Calculated properties

r²SCAN+rVV10 predicts that YBiS3 [P2_1/m, no. 11] has an elastic stiffness constant C46 of 0.4 GPa.
r²SCAN+rVV10 predicts that C6H16ClN [P31c, no. 159] has an elastic stiffness constant C11 of 24.8 GPa, an elastic stiffness constant C12 of 11.4 GPa, an elastic stiffness constant C13 of 3.2 GPa, an elastic stiffness constant C33 of 30.3 GPa, an elastic stiffness constant C44 of 0.6 GPa and an elastic stiffness constant C15 of 0.1 GPa.
r²SCAN+rVV10 gives C14H11CdClN4S [P-1, no. 2] an elastic stiffness constant C11 of 15.9 GPa, an elastic stiffness constant C12 of 12.5 GPa, an elastic stiffness constant C13 of 15.7 GPa, an elastic stiffness constant C22 of 23.4 GPa, an elastic stiffness constant C23 of 11.6 GPa and an elastic stiffness constant C33 of 23.4 GPa.
r2SCAN gives kukharenkoite-(La) (Ba2La(CO3)3F) an elastic stiffness constant C44 of 38.5 GPa, an elastic stiffness constant C55 of 25.5 GPa, an elastic stiffness constant C66 of 27.1 GPa, an elastic stiffness constant C15 of -7.2 GPa, an elastic stiffness constant C25 of -5.1 GPa and an elastic stiffness constant C35 of -2.9 GPa.
r2SCAN gives CoNi4Pt3 [P4/mmm, no. 123] an elastic stiffness constant C11 of 348 GPa, an elastic stiffness constant C12 of 157 GPa, an elastic stiffness constant C13 of 202 GPa, an elastic stiffness constant C33 of 262 GPa, an elastic stiffness constant C44 of 136 GPa and an elastic stiffness constant C66 of 82.3 GPa.
r²SCAN+rVV10 predicts that V7Se12 [C2/m, no. 12] has an elastic stiffness constant C46 of -0.6 GPa.
r2SCAN gives Sr2PdTeO6 [C2/m, no. 12] an elastic stiffness constant C11 of 159 GPa, an elastic stiffness constant C12 of 64.9 GPa, an elastic stiffness constant C13 of 60.5 GPa, an elastic stiffness constant C22 of 234 GPa, an elastic stiffness constant C23 of 126 GPa and an elastic stiffness constant C33 of 262 GPa.
r2SCAN predicts that Y2PdGe [P2_1/m, no. 11] has an elastic stiffness constant C44 of 58.6 GPa, an elastic stiffness constant C55 of 37.4 GPa, an elastic stiffness constant C66 of 62.5 GPa, an elastic stiffness constant C15 of 9.3 GPa, an elastic stiffness constant C25 of -3.9 GPa and an elastic stiffness constant C35 of -9.4 GPa.
r²SCAN+U predicts that BaCa2VF8 [P2/m, no. 10] has an elastic stiffness constant C46 of -1.4 GPa.
r²SCAN+rVV10 predicts that C18H20N2O4S2 [P-1, no. 2] has an elastic stiffness constant C44 of 16.9 GPa, an elastic stiffness constant C55 of 7.3 GPa, an elastic stiffness constant C66 of 14.8 GPa, an elastic stiffness constant C14 of -5.7 GPa, an elastic stiffness constant C15 of -0.9 GPa and an elastic stiffness constant C16 of 2.7 GPa.
r2SCAN gives Ba3CaSb2O9 [P-3m1, no. 164] an elastic stiffness constant C11 of 235 GPa, an elastic stiffness constant C12 of 72.2 GPa, an elastic stiffness constant C13 of 74.7 GPa, an elastic stiffness constant C33 of 233 GPa, an elastic stiffness constant C44 of 83.9 GPa and an elastic stiffness constant C14 of -4.8 GPa.
r2SCAN predicts that TiRh3Al2 [P4/mmm, no. 123] (remark: elastically unstable) has an elastic stiffness constant C11 of 168 GPa, an elastic stiffness constant C12 of 267 GPa, an elastic stiffness constant C13 of 167 GPa, an elastic stiffness constant C33 of 333 GPa, an elastic stiffness constant C44 of 96.0 GPa and an elastic stiffness constant C66 of 114 GPa.
r²SCAN+rVV10 gives Bi2Sn3S8 [C2/m, no. 12] an elastic stiffness constant C46 of 7.0 GPa.
r2SCAN gives SrMg3Cu2 [P6/mmm, no. 191] an elastic stiffness constant C11 of 67.5 GPa, an elastic stiffness constant C12 of 25.3 GPa, an elastic stiffness constant C13 of 35.3 GPa, an elastic stiffness constant C33 of 79.6 GPa and an elastic stiffness constant C44 of 29.0 GPa.
r²SCAN+rVV10 predicts that C14H14O7Zn [P2_1, no. 4] has an elastic stiffness constant C44 of 4.8 GPa, an elastic stiffness constant C55 of 12.0 GPa, an elastic stiffness constant C66 of 4.8 GPa, an elastic stiffness constant C15 of -2.5 GPa, an elastic stiffness constant C25 of 3.4 GPa and an elastic stiffness constant C35 of 9.9 GPa.
r²SCAN+rVV10 gives C8H16Au2N8Zn [C2/m, no. 12] an elastic stiffness constant C46 of -1.1 GPa.
r²SCAN+rVV10 gives C12H13NO4 [P-1, no. 2] an elastic stiffness constant C44 of 6.4 GPa, an elastic stiffness constant C55 of 8.0 GPa, an elastic stiffness constant C66 of 7.5 GPa, an elastic stiffness constant C14 of 2.5 GPa, an elastic stiffness constant C15 of 3.8 GPa and an elastic stiffness constant C16 of 5.3 GPa.
r2SCAN gives Sr3Ag3In8 [Immm, no. 71] an elastic stiffness constant C44 of 35.3 GPa, an elastic stiffness constant C55 of 28.1 GPa and an elastic stiffness constant C66 of 39.1 GPa.
r2SCAN predicts that LaCoZr2N4 [Cmcm, no. 63] has an elastic stiffness constant C11 of 376 GPa, an elastic stiffness constant C12 of 118 GPa, an elastic stiffness constant C13 of 98.7 GPa, an elastic stiffness constant C22 of 396 GPa, an elastic stiffness constant C23 of 129 GPa and an elastic stiffness constant C33 of 351 GPa.
r2SCAN predicts that Ti2RhN [R-3m] has an elastic stiffness constant C11 of 406 GPa, an elastic stiffness constant C12 of 118 GPa, an elastic stiffness constant C13 of 142 GPa, an elastic stiffness constant C33 of 422 GPa, an elastic stiffness constant C44 of 50.6 GPa and an elastic stiffness constant C14 of 43.0 GPa.
r2SCAN gives Ti8Se3 [C2/m] an elastic stiffness constant C44 of 87.8 GPa, an elastic stiffness constant C55 of 71.2 GPa, an elastic stiffness constant C66 of 79.3 GPa, an elastic stiffness constant C15 of 0.8 GPa, an elastic stiffness constant C25 of -4.5 GPa and an elastic stiffness constant C35 of 6.8 GPa.
r2SCAN gives Cs2TlAlF6 [Fm-3m, no. 225] an elastic stiffness constant C11 of 75.7 GPa, an elastic stiffness constant C12 of 26.9 GPa and an elastic stiffness constant C44 of 13.9 GPa.
r2SCAN gives Ti3W [P21/m] an elastic stiffness constant C44 of 46.7 GPa, an elastic stiffness constant C55 of 51.7 GPa, an elastic stiffness constant C66 of 58.8 GPa, an elastic stiffness constant C15 of 6.0 GPa, an elastic stiffness constant C25 of -14.6 GPa and an elastic stiffness constant C35 of 11.7 GPa.
r²SCAN+U predicts that CeGaO3 [Pnma, no. 62] has an elastic stiffness constant C11 of 273 GPa, an elastic stiffness constant C12 of 121 GPa, an elastic stiffness constant C13 of 115 GPa, an elastic stiffness constant C22 of 284 GPa, an elastic stiffness constant C23 of 149 GPa and an elastic stiffness constant C33 of 319 GPa.